Calculated properties

* Sb2Te2Se/MoSi2N4 vdW heterojunction: HSE06 with r²SCAN's spin-orbit shift calculated band gap of MoSi2N4 2.40 eV, calculated band gap of Sb2Te2Se 0.762 eV
* MoTe2/MoTeSe vdW heterojunction: HSE06 with r²SCAN's spin-orbit shift calculated band gap of MoTeSe 1.59 eV, calculated band gap of MoTe2 1.37 eV
* MoSe2/SiH vdW heterojunction: HSE06 with r²SCAN's spin-orbit shift calculated band gap of SiH 2.91 eV, calculated band gap of MoSe2 1.79 eV
* HfNBr/WSi2N4 vdW heterojunction: HSE06 with r²SCAN's spin-orbit shift calculated band gap of WSi2N4 2.73 eV, calculated band gap of HfNBr 2.97 eV
* Mo0.5W0.5S2/MoTeSe vdW heterojunction: HSE06 with r²SCAN's spin-orbit shift calculated band gap of MoTeSe 1.59 eV, calculated band gap of Mo0.5W0.5S2 2.05 eV